Calculated properties

When Bi2Te2O (space group No. 12) is calculated with r²SCAN+D3(BJ), the unit-cell volume (Z = 2) is 276.6 Å³.
When Sn3Ge8Pb (space group No. 156) is calculated with AM05, the unit-cell volume (12 atoms) is 329.6 Å³.
When BaSr4Ca3 (space group No. 129) is calculated with DFT (r2SCAN), the unit-cell volume (16 atoms) is 835.5 Å³.
We ran DFT-PBEsol on CdHg3S3Se (space group R3m) and found that its unit-cell volume (hexagonal axes) is 628.4 Å³ and its number of formula units Z is 3.
When YTiO3Cl (space group No. 12) is calculated with DFT-PBEsol, the unit-cell volume is 351.1 Å³, the number of atoms in the cell is 24 and the volume per atom is 14.63 Å³.
We ran rigid-ion Morse (force field) on SiGe3O8 (space group P3m1) and found that its unit-cell volume is 237.9 Å³ and its number of formula units Z is 1.
We ran SCC-DFTB (tight binding) on silver (space group No. 229) and found that its unit-cell volume is 38.60 Å³ and its number of atoms in the cell is 2.
When FeCoSi4 (space group R-3m) is calculated with DFT-PBEsol, the unit-cell volume (hexagonal axes, 18 atoms) is 226.8 Å³.
When Pb3NBi (space group No. 221) is calculated with DFT-PBEsol, the unit-cell volume is 127.1 Å³, the number of formula units Z is 1 and the volume per atom is 25.43 Å³.
We ran vdW-DF-C09 on MgZn4Se2STe2 (space group No. 8) and found that its unit-cell volume (20 atoms) is 492.9 Å³ and its volume per atom is 24.64 Å³.
When HfSi5N8 (space group No. 82) is calculated with PET-OMat-S+D3(BJ) (machine-learned potential), the unit-cell volume (Z = 2) is 293.5 Å³.
We ran r²SCAN+rVV10 on Rb2KCdCl5 (space group No. 25) and found that its unit-cell volume (Z = 1) is 289.9 Å³ and its volume per atom is 32.21 Å³.
When InGaPSb (space group P3m1) is calculated with DFT (r2SCAN), the unit-cell volume is 109.6 Å³ and the number of formula units Z is 1.
We ran r²SCAN+rVV10 on CeAuSb (space group P63/mmc) and found that its unit-cell volume (6 atoms) is 154.9 Å³.
When Ag2GaAlO4 (space group No. 82) is calculated with hybrid DFT (HSE06), the unit-cell volume (16 atoms) is 211.4 Å³.
We ran hybrid DFT (HSE06) on alpha-BiB3O6 (space group C2) and found that its unit-cell volume (20 atoms) is 236.8 Å³.